vdW-DF2 gives RbTbSe2 (space group R-3m) a cell volume (hexagonal axes, Z = 3) of 396.7 Å³.